DFT results

chalcopyrite LiInTe2 (I-42d, #122)
functional: PBEsol
remark: without LO-TO splitting
top zone-centre optical mode: 329 cm⁻¹

Bi1 Cu1 S1 Si1 (R3m, #160)
functional: PBEsol
remark: without LO-TO splitting
top zone-centre optical mode: 508 cm⁻¹

In1 N4 Sc1 Y2 (Pmmm, #47)
functional: MACE-MPA-0+D3(BJ) (machine-learned potential)
remark: without LO-TO splitting
top zone-centre optical mode: 582 cm⁻¹

As1 Nb1 O2 Sr1 (P4/mmm, #123)
functional: MACE-MPA-0 (machine-learned potential)
remark: without LO-TO splitting
top zone-centre optical mode: 313 cm⁻¹